{"compound": "Mg2Ni", "space_group": "#139", "method": "r²SCAN", "field gradient Vzz (Mg) [×10²¹ V/m²]": 0.59, "field gradient's asymmetry (Mg)": 0.00, "quadrupole coupling size (Mg) [MHz]": 2.82, "highest NQR line (Mg) [MHz]": 0.846, "field gradient Vzz (Ni) [×10²¹ V/m²]": -1.34, "field gradient's asymmetry (Ni)": 0.00}
{"compound": "InRh7", "space_group": "#225", "method": "r²SCAN", "field gradient Vzz (In) [×10²¹ V/m²]": 0.00}
{"compound": "Br2Cl4GeRb2", "space_group": "#139", "method": "r2SCAN+rVV10", "field gradient Vzz (Cl) [×10²¹ V/m²]": 19.6, "field gradient's asymmetry (Cl)": 0.02, "quadrupole coupling size (Cl) [MHz]": 38.8, "highest NQR line (Cl) [MHz]": 19.4}
{"compound": "AgCl9Mn2Tl3", "space_group": "#164", "method": "r2SCAN+U+rVV10", "field gradient Vzz (Ag) [×10²¹ V/m²]": -0.18, "field gradient's asymmetry (Ag)": 0.00, "field gradient Vzz (Mn) [×10²¹ V/m²]": 0.09, "field gradient's asymmetry (Mn)": 0.00, "quadrupole coupling size (Mn) [MHz]": 0.756, "highest NQR line (Mn) [MHz]": 0.227}
{"compound": "BCaFe2Si2", "space_group": "#123", "method": "r²SCAN", "field gradient Vzz (Ca) [×10²¹ V/m²]": -2.09, "field gradient's asymmetry (Ca)": 0.00, "quadrupole coupling size (Ca) [MHz]": 2.06, "highest NQR line (Ca) [MHz]": 0.441, "field gradient Vzz (Fe) [×10²¹ V/m²]": 3.91, "field gradient's asymmetry (Fe)": 0.60}
{"compound": "Mn12Zn4CN3", "space_group": "P4/mmm", "method": "r²SCAN", "field gradient Vzz (C) [×10²¹ V/m²]": -0.11, "field gradient's asymmetry (C)": 0.00}
{"compound": "CCl2N2Sr2", "space_group": "#12", "method": "r²SCAN", "field gradient Vzz (N) [×10²¹ V/m²]": 1.33, "field gradient's asymmetry (N)": 0.02, "quadrupole coupling size (N) [MHz]": 0.659, "highest NQR line (N) [MHz]": 0.497, "field gradient Vzz (Cl) [×10²¹ V/m²]": 0.87, "field gradient's asymmetry (Cl)": 0.26}
{"compound": "O6RhSr2Te", "space_group": "#12", "method": "r²SCAN", "field gradient Vzz (Sr) [×10²¹ V/m²]": -6.80, "field gradient's asymmetry (Sr)": 0.39, "quadrupole coupling size (Sr) [MHz]": 50.2, "highest NQR line (Sr) [MHz]": 8.25, "field gradient Vzz (Rh) [×10²¹ V/m²]": -27.8, "field gradient's asymmetry (Rh)": 0.07}
{"compound": "La2SnCl2", "space_group": "P-3m1", "method": "r2SCAN+rVV10", "field gradient Vzz (Cl) [×10²¹ V/m²]": -0.34, "field gradient's asymmetry (Cl)": 0.00, "quadrupole coupling size (Cl) [MHz]": 0.668, "highest NQR line (Cl) [MHz]": 0.334}
{"compound": "HfMo", "space_group": "#74", "method": "r²SCAN", "field gradient Vzz (Hf) [×10²¹ V/m²]": -6.37, "field gradient's asymmetry (Hf)": 0.39, "quadrupole coupling size (Hf) [MHz]": 519, "highest NQR line (Hf) [MHz]": 109, "field gradient Vzz (Mo) [×10²¹ V/m²]": 2.87, "field gradient's asymmetry (Mo)": 0.58}
{"compound": "MgPt2Sc2", "space_group": "#127", "method": "r²SCAN", "field gradient Vzz (Sc) [×10²¹ V/m²]": 2.97, "field gradient's asymmetry (Sc)": 0.17, "quadrupole coupling size (Sc) [MHz]": 15.8, "highest NQR line (Sc) [MHz]": 3.38, "field gradient Vzz (Mg) [×10²¹ V/m²]": 2.10, "field gradient's asymmetry (Mg)": 0.00}
{"compound": "CuF6GaNi", "space_group": "#163", "method": "r2SCAN+U", "field gradient Vzz (F) [×10²¹ V/m²]": -9.11, "field gradient's asymmetry (F)": 0.54}
{"compound": "BaNiO4Y", "space_group": "#107", "method": "r2SCAN+U", "field gradient Vzz (Ba) [×10²¹ V/m²]": -2.11, "field gradient's asymmetry (Ba)": 0.00, "quadrupole coupling size (Ba) [MHz]": 12.0, "highest NQR line (Ba) [MHz]": 6.01, "field gradient Vzz (Y) [×10²¹ V/m²]": -9.75, "field gradient's asymmetry (Y)": 0.00}
{"compound": "AlHf2W", "space_group": "#123", "method": "r²SCAN", "field gradient Vzz (Hf) [×10²¹ V/m²]": 3.19, "field gradient's asymmetry (Hf)": 0.00, "quadrupole coupling size (Hf) [MHz]": 260, "highest NQR line (Hf) [MHz]": 55.7, "field gradient Vzz (W) [×10²¹ V/m²]": 18.5, "field gradient's asymmetry (W)": 0.00}
{"compound": "N2Sr4Te", "space_group": "#63", "method": "r2SCAN+rVV10", "field gradient Vzz (N) [×10²¹ V/m²]": -1.23, "field gradient's asymmetry (N)": 0.21, "quadrupole coupling size (N) [MHz]": 0.610, "highest NQR line (N) [MHz]": 0.490, "field gradient Vzz (Te) [×10²¹ V/m²]": -13.2, "field gradient's asymmetry (Te)": 0.18}
{"compound": "In3SZr5", "space_group": "#193", "method": "r²SCAN", "field gradient Vzz (In) [×10²¹ V/m²]": 7.94, "field gradient's asymmetry (In)": 0.47, "quadrupole coupling size (In) [MHz]": 148, "highest NQR line (In) [MHz]": 24.2, "field gradient Vzz (S) [×10²¹ V/m²]": -3.12, "field gradient's asymmetry (S)": 0.00}